Simulation summary

Q: What does r2SCAN give for Ga2RuO6 in Pbcn?
A: The total magnetization per formula unit is 0.00 μ_B.

Q: What does r2SCAN give for Ba2O in Pa-3?
A: The total spin moment per formula unit is 0.00 μB.

Q: What does HSE06 give for Fe4Pt in I4/m?
A: The net moment per formula unit is 12.39 μB.

Task: estimate the LAK result for iron monosilicide (FeSi) in P63/mmc (remark: another spin order may be lower).
Answer: total magnetic moment per formula unit 2.19 μB

Q: What does PBEsol give for IrNi2Cu2 in I4/mmm (remark: another spin order may be lower)?
A: The total magnetization per formula unit is 1.18 μ_B.

Q: What does r2SCAN give for Nb6CrGa2 in P-62m?
A: The magnetic moment is 0.00 μB per formula unit.

Q: What does PBE give for CoW3 in Fm-3m (remark: another spin order may be lower)?
A: The magnetic moment per formula unit is 1.37 μB.

Task: estimate the r2SCAN result for Ca3Ir4Ge4 in I-43m.
Answer: magnetic moment 0.00 μB per formula unit

Q: What does HSE06 give for Ruddlesden-Popper Sr2SnO4 in I4/mmm?
A: The net moment per formula unit is 0.00 μB.

Task: estimate the PBEsol result for Fe5Pt2PdNi2 in P4/mmm (remark: another spin order may be lower).
Answer: total spin moment 16.23 μB per formula unit

Q: What does r2SCAN give for NaBaH3 in Pm-3m?
A: The total spin moment is 0.00 μB/formula unit.

Q: What does HSE06 give for Ba3ScHfZrO8F in Amm2?
A: The total magnetic moment per formula unit is 0.00 μB.

Task: estimate the HSE06 result for HfTa7SbTeO25 in Amm2.
Answer: magnetic moment per formula unit 0.00 μB

Task: estimate the r2SCAN result for Sr2ScTeO6 in R-3.
Answer: magnetic moment per formula unit 0.00 μB

Q: What does r2SCAN give for Li3O in R-3c?
A: The total spin moment is 0.00 μB per formula unit.

Task: estimate the r2SCAN result for Ni3Pt6AuB in Cmcm.
Answer: total magnetic moment 0.00 μB per formula unit

Task: estimate the r2SCAN+rVV10 result for Ga4B9N9S4 in P3m1.
Answer: magnetic moment per formula unit 0.00 μB

Task: estimate the r2SCAN result for YMnFeB2 in I-4m2 (remark: the magnetic order is undecided).
Answer: magnetic moment 0.00 μB/formula unit

Task: estimate the r2SCAN result for collinsite (Ca2Mg(PO4)2·2H2O).
Answer: magnetic moment 0.00 μB per formula unit

Q: What does r2SCAN give for fergusonite lutetium orthoniobate in C2/c?
A: The total magnetic moment is 0.00 μB/formula unit.

Q: What does r2SCAN give for BiRuFe2O6 in R3 (remark: another spin order may be lower)?
A: The magnetic moment is 1.0 μB/formula unit.

Task: estimate the r2SCAN result for Ca2SbN3 in C2/m.
Answer: total magnetization per formula unit 0.00 μ_B

Task: estimate the r2SCAN result for Sc2Mg3Sn3 in P63/mcm.
Answer: net moment per formula unit 0.00 μB

Q: What does HSE06 give for Ti3O3N2 in C2/c?
A: The net magnetic moment is 0.00 μB per formula unit.

Task: estimate the r2SCAN result for TlPd2TiO5 in P4mm.
Answer: magnetic moment per formula unit 0.00 μB

Q: What does HSE06 give for La4Ni3PtO10 in P-1 (remark: another spin order may be lower)?
A: The total magnetic moment is 4.00 μB per formula unit.

Task: estimate the OFR2 result for MoFe2Pt3 in P4/mmm (remark: other calculations of this phase find no net moment).
Answer: total spin moment 6.80 μB/formula unit

Q: What does r2SCAN give for Ba2AuAs in Fm-3m?
A: The total spin moment is 0.00 μB per formula unit.

Task: estimate the r2SCAN+U result for Co3V(PO4)4 in Pm.
Answer: net magnetic moment 2.00 μB/formula unit

Task: estimate the r2SCAN result for SrCa3O4 in Pm-3m.
Answer: net moment per formula unit 0.00 μB

Task: estimate the r2SCAN result for Th2SbO2 in I4/mmm.
Answer: net magnetic moment 1.0 μB/formula unit

Q: What does r2SCAN give for Ba4CoTi3O11 in I4mm?
A: The net moment per formula unit is 0.00 μB.